Computed values

ScIrSn [P6₃/mmc] was studied in r2SCAN, where its unscreened plasma energy of free electrons equals 5.40 eV, its least unscreened plasma energy over polarisations equals 4.81 eV, its lowest plasmon equals 9.77 eV, its sunlight absorbed by an opaque piece equals 46 %, its daylight through a 10 nm film equals 26 % and its width of hyperbolic range equals 0.00 eV.
Within r2SCAN, ScHfN [P3m1] is found to have a unscreened plasma energy of free electrons of 3.26 eV, a least unscreened plasma energy over polarisations of 2.37 eV, a lowest plasmon of 14.11 eV, a sunlight absorbed by an opaque piece of 54 %, a daylight through a 10 nm film of 39 % and a width of hyperbolic range of 0.00 eV.
Within r2SCAN, V₃Mo₈ [C2/m] is found to have a unscreened plasma energy of free electrons of 7.01 eV, a least unscreened plasma energy over polarisations of 6.66 eV, a lowest plasmon of 11.22 eV, a plasmonic quality −ε1/ε2 at 633 nm of 0.01, a sunlight absorbed by an opaque piece of 34 % and a daylight through a 10 nm film of 14 %.
Within r2SCAN, BaMgInGa₂ [I-4m2] is found to have a unscreened plasma energy of free electrons of 4.08 eV, a least unscreened plasma energy over polarisations of 3.43 eV, a lowest plasmon of 11.35 eV, a sunlight absorbed by an opaque piece of 44 %, a daylight through a 10 nm film of 21 % and a width of hyperbolic range of 0.00 eV.